Calculated properties

PBE0 gives Na2In2SiS6 in Cc, #9 a conventional cell volume of 1123 Å³ and a number of atoms in the cell of 44.

PET-OMat-S (machine-learned potential) gives CrFe3Co4 in Fmm2, #42 a conventional cell volume of 346.3 Å³ and a number of formula units Z of 4.

PET-OMat-S (machine-learned potential) gives Hf3Ti3Al6C10 in P-3m1, #164 a conventional cell volume of 250.7 Å³ and a number of formula units Z of 1.

DFT (r2SCAN) predicts that BaPd2SnAs in I4/mmm, #139 has a conventional cell volume of 451.6 Å³ and a number of formula units Z of 4.

DFT (r2SCAN) gives Pb6Cu2Sn2Se9 in C2/m, #12 a conventional cell volume (38 atoms) of 1037 Å³.

DFT (PBE) predicts that Cs2AuLuI6 in P4/mmm, #123 has a conventional cell volume (10 atoms) of 469.7 Å³.

r2SCAN+rVV10 predicts that K2TcBrCl5 in I4mm, #107 has a conventional cell volume of 474.5 Å³ and a number of formula units Z of 2.

r2SCAN+SOC predicts that Cd6S5Se in P-3m1, #164 has a conventional cell volume of 248.4 Å³, a number of atoms in the cell of 12 and a volume per atom of 20.70 Å³.

vdW-DF-cx predicts that praseodymium aluminate (PrAlO3) in R-3c, #167 has a conventional cell volume (hexagonal axes, Z = 6) of 321.6 Å³.

DFT (r2SCAN) gives Co2HfGa in Fm-3m, #225 a conventional cell volume (Z = 4) of 217.4 Å³ and a volume per atom of 13.59 Å³.

PBE+U gives perovskite rubidium manganese fluoride a conventional cell volume (5 atoms) of 80.95 Å³.

PET-OMat-S (machine-learned potential) gives Ba3Ag3Cd2InGe6 in F222, #22 a conventional cell volume (60 atoms) of 1492 Å³ and a volume per atom of 24.87 Å³.

DFT (PBE) predicts that Nd2Pr2Cr2As5 in P-3m1, #164 has a conventional cell volume of 273.0 Å³, a number of atoms in the cell of 11 and a volume per atom of 24.82 Å³.

vdW-DF-cx gives Na2BaBi3TcO13 in R3, #146 a conventional cell volume (hexagonal axes) of 1944 Å³ and a number of atoms in the cell of 120.

DFT-LDA predicts that titanium dioxide-B has a conventional cell volume (24 atoms) of 276.3 Å³ and a volume per atom of 11.51 Å³.

DFT (r2SCAN) predicts that Pt4CuGa in C2/m, #12 has a conventional cell volume of 172.5 Å³ and a number of atoms in the cell of 12.